Computed values

r2SCAN predicts that BaRuTaO6 [P312] has a theoretical energy gap of 1.50 eV.